Al4P3As in R3m, at the lattice parameters of Ga4P3As
functional: TASK
computed minimum direct band gap: 3.192 eV